crystal & space group & functional & result \\
\hline
ordered W$_{0.5}$Mo$_{0.5}$O$_3$ & #14 & r2SCAN+U & conventional cell volume 428.2 Å³; number of atoms in the cell 32 \\
ordered In$_{0.5}$Al$_{0.5}$Se & #15 & r2SCAN+rVV10 & conventional cell volume (16 atoms) 418.7 Å³ \\
In1 Se1 & #140 & r2SCAN+rVV10 & conventional cell volume (16 atoms) 437.4 Å³ \\
Ge1 Sc2 Se2 Te2 & #44 & PET-OMAD-S (machine-learned potential) & conventional cell volume 356.0 Å³; number of atoms in the cell 14 \\
C1 N1 Nb1 Ta1 & #156 & DFT (r2SCAN) & conventional cell volume (Z = 1) 45.16 Å³ \\
Cd1 H4 O4 P2 & #15 & r2SCAN+D4 & conventional cell volume 519.2 Å³; number of formula units Z 4; volume per atom 11.80 Å³ \\
F3 La6 N5 & #166 & DFT (r2SCAN) & conventional cell volume (hexagonal axes, 42 atoms) 757.7 Å³; volume per atom 18.04 Å³ \\
Pa$_6$C$_5$H & #12 & DFT (r2SCAN) & conventional cell volume (Z = 2) 382.3 Å³ \\
SrCa3SiGeO8 & C2 & DFT (r2SCAN) & conventional cell volume 392.1 Å³; number of atoms in the cell 28; volume per atom 14.00 Å³ \\
Ga1 Pt2 Sb1 & #31 & DFT (PBE) & conventional cell volume 150.0 Å³; number of formula units Z 2 \\
Fe23 O25 & #2 & r2SCAN+U & conventional cell volume 496.3 Å³; number of formula units Z 1; volume per atom 10.34 Å³ \\
C3 Nb1 Ta1 Ti1 & #44 & DFT (PBE) & conventional cell volume (12 atoms) 131.5 Å³; volume per atom 10.96 Å³ \\
Ga1 In3 P4 & #160 & PET-OMat-S (machine-learned potential) & conventional cell volume (hexagonal axes) 601.1 Å³; number of formula units Z 3 \\
Ni1 Si1 Th1 & #109 & DFT (r2SCAN) & conventional cell volume 232.9 Å³; number of formula units Z 4; volume per atom 19.41 Å³ \\
Si1 Sr1 Zn1 & #187 & DFT (PBEsol) & conventional cell volume 69.74 Å³; number of atoms in the cell 3 \\
Ni1 Rh1 Sn1 & #129 & DFT (r2SCAN) & conventional cell volume 91.68 Å³; number of formula units Z 2 \\